Simulation summary

crystal  symmetry  functional  optical reflectivity R at 450 nm [%]  optical reflectivity R at 550 nm [%]  optical reflectivity R at 633 nm [%]  optical reflectivity R at 650 nm [%]
ScAg4Sn  P6/mmm  r²SCAN  50  57  60  61
Zr6PdTe2  P-62m  r²SCAN  49  56  56  56
MgFe2  P63/mmc  r²SCAN  55  56  57  58
PrPd2Ge  Pnma  r²SCAN  46  55  56  56